Simulation summary

Within r²SCAN+SOC, holes in the valence band of In<sub>5</sub>SnSb<sub>3</sub>Te (space group P1, triclinic) (remark: The undoped crystal's own electrons and holes change the coefficient by 10 μV/K or more up to 10¹⁹ per cm³ at 300 K, up to 10¹⁹ at 600 K and up to 10²⁰ at 900 K, and the second set's often at heavier doping and lower temperature too. Those values, of which some even have their sign reversed, hang on the gap, and on giving electrons and holes the same relaxation time. r2SCAN usually makes a gap too narrow. HSE06 gives these bands a gap of 0.12 eV) is found to have a Seebeck coefficient at 300 K and a carrier concentration of 1e+18 cm⁻³ of -6 μV/K, a Seebeck coefficient at 300 K and a carrier concentration of 1e+19 cm⁻³ of 200 μV/K, a Seebeck coefficient at 300 K and a carrier concentration of 1e+20 cm⁻³ of 83 μV/K and a Seebeck coefficient at 300 K and a carrier concentration of 1e+21 cm⁻³ of 27 μV/K.

Ca<sub>2</sub>(BO<sub>3</sub>)Cl (space group P2<sub>1</sub>/c, monoclinic) was studied in r2SCAN, where its specific heat c<sub>v</sub> at 298 K equals 0.730 J/(g K).

Within r2SCAN, BaIrIn<sub>3</sub> (space group Pm-3m, cubic) is found to have an enthalpy of formation of -0.44 eV atom⁻¹.

Electrons as charge carriers in Hg<sub>2</sub>ZnS<sub>3</sub> (space group Cmc2<sub>1</sub>, orthorhombic) was studied in HSE06+SOC, where its Seebeck coefficient at 600 K and a carrier concentration of 1e+18 cm⁻³ equals -317 μV/K, its Seebeck coefficient at 600 K and a carrier concentration of 1e+19 cm⁻³ equals -141 μV/K and its Seebeck coefficient at 600 K and a carrier concentration of 1e+20 cm⁻³ equals -44 μV/K.

Ta8Nb2MoW (space group I4/mmm) was studied in PET-MAD-S 1.6 (machine-learned potential), where its arithmetic mean of the Voigt and Reuss shear moduli equals 48.11 GPa, its Young's modulus (Voigt–Reuss–Hill average) equals 129.7 GPa, its maximum zone-centre vibrational frequency of the computational cell equals 200.3 1/cm, its enthalpy of mixing ΔH<sub>mix</sub> from the P4/mmm end members Ta<sub>4</sub>NbW and Ta<sub>4</sub>NbMo equals 4.963 meV per atom, its ν (Hill average) equals 0.348 and its polycrystalline longitudinal sound velocity equals 3.719 km s⁻¹.

Within PET-OMAD-S (machine-learned potential), Ag<sub>2</sub>Bi<sub>2</sub>ZrO<sub>4</sub>Se<sub>2</sub> (space group I4/mmm, tetragonal) (-0.75% (001) biaxial strain) is found to have a strain energy per atom of 1.451 meV per atom and an avg. in-plane stress (+ = tension) of -1.931 GPa.

YHfN2 (space group R-3m) was studied in r2SCAN, where its V<sub>zz</sub>(Y) equals -3.41 ×10²¹ V/m², its Y-site field-gradient asymmetry parameter equals 0.00, its V<sub>zz</sub>(Hf) equals 3.50 ×10²¹ V/m², its Hf-site field-gradient asymmetry parameter equals 0.00, its magnitude of C<sub>Q</sub>(Hf) equals 285 MHz and its frequency of the uppermost Hf NQR line equals 61.1 MHz.

Within r²SCAN+rVV10, Cu(110) [Fm-3m] grown on InGaAs<sub>2</sub>(100) [P-4m2] [zincblende (110)] (remark: this method failed a lab check: work of separation) is found to have a separation work of 1.73 J m⁻².

Ti<sub>2</sub>NbPt<sub>3</sub> (space group Imma, orthorhombic) was studied in r2SCAN, where its average volume of titanium atoms by Bader partitioning equals 9.8 Å3, its average volume of niobium atoms by Bader partitioning equals 13.5 Å3 and its average volume of platinum atoms by Bader partitioning equals 20.2 Å3.

Within r2SCAN, Sr3Ga2 (space group C2/c) is found to have an absorption cross section per unit volume of a small sphere in water from 400 to 700 nm of 30 μm²/μm³ and an absorption cross section per unit volume of a small sphere in water from 700 to 1350 nm of 6.2 μm²/μm³.

Be<sub>Cu</sub> in Cu<sub>2</sub>BeSnS<sub>4</sub> (space group I-42m, tetragonal) was studied in HSE06, where its (+/0) CTL above the VBM equals 1.13 eV and its donor ionization energy (+/0) equals 0.03 eV.

Rb2Mg3NpF12 (space group R-3m) was studied in r²SCAN shifted to the HSE06 gap, where its index of refraction at 589 nm for light polarized perpendicular to the c-axis equals 1.47 and its refractive index n<sub>c</sub> at 589 nm equals 1.45.